crystal  symmetry  method  remark  result
rhombohedral Ag$_3$VSe$_3$S  R3m  r2SCAN + spin-orbit coupling  The undoped crystal's own electrons and holes change the coefficient by 10 μV/K or more up to 10¹⁸ per cm³ at 600 K and up to 10¹⁹ at 900 K, and the second set's often at heavier doping and lower temperature too. Those values hang on the gap, and on giving electrons and holes the same relaxation time. r2SCAN usually makes a gap too narrow. HSE06 gives these bands a gap of 1.53 eV  equilibrium electron-hole pair density of the undoped crystal at 600 K 3.4e+17 cm^-3; equilibrium electron-hole pair density of the undoped crystal at 900 K 7.5e+18 cm^-3
LaAuO  P4/nmm  r2SCAN + spin-orbit coupling  The undoped crystal's own electrons and holes change the coefficient by 10 μV/K or more up to 10¹⁹ per cm³ at 600 K and up to 10²⁰ at 900 K, and the second set's often at heavier doping and lower temperature too. Those values, of which some even have their sign reversed, hang on the gap, and on giving electrons and holes the same relaxation time. r2SCAN usually makes a gap too narrow. HSE06 gives these bands a gap of 0.34 eV  equilibrium electron-hole pair density of the undoped crystal at 300 K 8.2e+15 cm^-3; equilibrium electron-hole pair density of the undoped crystal at 600 K 1.6e+18 cm^-3; equilibrium electron-hole pair density of the undoped crystal at 900 K 1.2e+19 cm^-3
orthorhombic SrCaMgSbP  Cmc2$_1$  HSE06 + spin-orbit coupling  -  equilibrium electron-hole pair density of the undoped crystal at 900 K 1.1e+16 cm^-3
Cu2MgSiTe3S  Cm  r2SCAN + spin-orbit coupling  The undoped crystal's own electrons and holes change the coefficient by 10 μV/K or more up to 10¹⁸ per cm³ at 900 K, and the second set's often at heavier doping and lower temperature too. Those values hang on the gap, and on giving electrons and holes the same relaxation time. r2SCAN usually makes a gap too narrow. HSE06 gives these bands a gap of 1.62 eV  equilibrium electron-hole pair density of the undoped crystal at 600 K 8.2e+14 cm^-3; equilibrium electron-hole pair density of the undoped crystal at 900 K 8.3e+16 cm^-3
orthorhombic Al$_5$Sb$_3$Te$_3$  Pmm2  r2SCAN + spin-orbit coupling  The undoped crystal's own electrons and holes change the coefficient by 10 μV/K or more up to 10¹⁸ per cm³ at 900 K, and the second set's often at heavier doping and lower temperature too. Those values hang on the gap, and on giving electrons and holes the same relaxation time. r2SCAN usually makes a gap too narrow. HSE06 gives these bands a gap of 1.43 eV  equilibrium electron-hole pair density of the undoped crystal at 600 K 1.2e+15 cm^-3; equilibrium electron-hole pair density of the undoped crystal at 900 K 1e+17 cm^-3
AgCuTiTe3  C2/m  HSE06 + spin-orbit coupling  -  equilibrium electron-hole pair density of the undoped crystal at 300 K 7.9e+15 cm^-3; equilibrium electron-hole pair density of the undoped crystal at 600 K 1.7e+18 cm^-3; equilibrium electron-hole pair density of the undoped crystal at 900 K 1.3e+19 cm^-3
monoclinic MoTe$_2$ (molybdenum(IV) telluride)  P2$_1$/m  r2SCAN + spin-orbit coupling  The undoped crystal's own electrons and holes change the coefficient by 10 μV/K or more up to 10²⁰ per cm³ at 300 K, up to 10²¹ at 600 K and up to 10²¹ at 900 K, and the second set's often at heavier doping and lower temperature too. Those values, of which some even have their sign reversed, hang on the overlap, and on giving electrons and holes the same relaxation time. r2SCAN can close a real gap. HSE06 gives these bands no gap  equilibrium electron-hole pair density of the undoped crystal at 300 K 1.5e+20 cm^-3; equilibrium electron-hole pair density of the undoped crystal at 600 K 2.8e+20 cm^-3; equilibrium electron-hole pair density of the undoped crystal at 900 K 4.5e+20 cm^-3
Zr2Pd2AlSb  I-42d  r2SCAN + spin-orbit coupling  The undoped crystal's own electrons and holes change the coefficient by 10 μV/K or more up to 10¹⁹ per cm³ at 600 K and up to 10²⁰ at 900 K, and the second set's often at heavier doping and lower temperature too. Those values, of which some even have their sign reversed, hang on the gap, and on giving electrons and holes the same relaxation time. HSE06 gives these bands a gap of 0.79 eV  equilibrium electron-hole pair density of the undoped crystal at 600 K 4.9e+17 cm^-3; equilibrium electron-hole pair density of the undoped crystal at 900 K 8.4e+18 cm^-3